[r2SCAN+rVV10 with dielectric-dependent hybrid r2SCAN band edges] P-4m2 HgCdTe2(112) [zincblende (110)] on P-4m2 InGaSb2(112) [zincblende (110)], fit 4 (remark: not checked against measurements): barrier height for holes going from the film to the substrate = -0.54 eV, barrier height for electrons going from the substrate to the film = -0.10 eV
[r2SCAN+rVV10 with HSE06 band edges] trigonal GaAsO₄(0001) with a cubic Si(111) overlayer: barrier height for holes going from the film to the substrate = 3.76 eV, barrier height for electrons going from the substrate to the film = -0.43 eV
[HSE06] I-42d CdSiAs2(110) on I-42d AgGaS2(110), fit 2 (remark: this method missed its lab check): barrier height for holes going from the film to the substrate = 1.12 eV, barrier height for electrons going from the substrate to the film = 0.31 eV
[r2SCAN+rVV10 with HSE06 band edges] tetragonal SnO₂(110) with an orthorhombic CaSO₄(100) overlayer: barrier height for holes going from the film to the substrate = -0.358 eV, barrier height for electrons going from the substrate to the film = 5.01 eV